Computed values

Crystal; Space group; Functional; Remark; Result
Cu2ZnCdV2O8; C2/m; DD-RSH-CAM; -; theoretical lowest direct band-gap energy E_dir 3.655 eV
tetragonal calcium ruthenium cobalt arsenide CaRuCoAs₂; I4̄m2, tetragonal; MACE-MPA-0 (machine-learned potential); doubtful: it relaxed to a cell whose proportions differ from the given one's by over 8%; lowest zone-centre optic mode frequency (negative when imaginary) 116.6 cm-1
Li2CoCr2O6; C2/m; r²SCAN+U; -; "Co 3d partial density of states at the Fermi level per eV per Co atom 0.17; Cr 3d partial density of states at the Fermi level per eV per Cr atom 0.64; O 2p partial density of states at the Fermi level per eV per O atom 0.14"
amorphous Ga50In31W19 oxide; -; r²SCAN+rVV10; a learned potential made the glass; volumetric mass density 6.07 g/cc
KLiTiS3; C2/c; r²SCAN; -; "principal EFG component Vzz at the K site 1.19 ×10²¹ V/m²; K-site field-gradient asymmetry parameter 0.63; modulus of the potassium nuclear quadrupole coupling e²Qq/h 1.73 MHz; highest NQR transition frequency for K 0.919 MHz; principal EFG component Vzz at the Li site 0.037 ×10²¹ V/m²; Li-site field-gradient asymmetry parameter 0.80"
Eu(SH)Br; P63mc; r²SCAN+rVV10; the magnetic order is undecided; "largest site-resolved magnetic moment 6.85 μ_B; saturation magnetization 0.79 T; E(lowest non-FM order) − E(FM) 0.0 meV per magnetic atom"
cubic Y-Mg-Au-Zn compound YMgAuZn; F4̄3m, cubic; r²SCAN; -; "reflectance trough wavelength 540 nm; reflectivity at the dip 39 %"
monoclinic Y₄PNS₂; P2/m, monoclinic; r²SCAN; -; "second-order elastic constant C11 200 GPa; second-order elastic constant C12 53.3 GPa; second-order elastic constant C13 66.8 GPa; second-order elastic constant C22 198 GPa; second-order elastic constant C23 65.0 GPa; second-order elastic constant C33 176 GPa"